First-principles data

Task: estimate the r2SCAN + SOC result for Pd9SbV2 [P4/mmm].
Answer: orbital magnetic moment of vanadium with spins along c -0.009 Bohr magnetons, orbital magnetic moment of antimony with spins along c 0.003 Bohr magnetons, mL(V) with spins along the a direction -0.002 Bohr magnetons and mL(Sb) with spins along the a direction 0.000 Bohr magnetons

Q: What does r2SCAN + SOC give for CCrSc2Zn [P4/mmm]?
A: The orbital magnetic moment of zinc with spins along c is -0.002 Bohr magnetons and the mL(Zn) with spins along the a direction is -0.001 Bohr magnetons.